Simulation summary

Crystal & Symmetry & Method & Unit cell volume [Å³] & Number of formula units Z & Volume per atom [Å³] \\
\hline
Ga5P2As3 & I-4m2 & DFT-PBEsol & 432.0 & 2 & 21.60 \\